When monoclinic Lu₁₆Zr₁₅PO₅₅N (Pm, no. 6) is calculated with DFT-r2SCAN, the total spin moment per formula unit is 0.00 μB. We ran DFT-r2SCAN on monoclinic Ca₂Cu₆As₅ (C2/m, no. 12) and found that its total spin moment per formula unit is 0.00 μB. When CoNi4 (I4/mmm) is calculated with DFT-PBEsol, the total spin moment per formula unit is 4.01 μB. We ran r²SCAN+U on monoclinic ScCrF₅ (C2/m, no. 12) and found that its total spin moment per formula unit is 0.00 μB.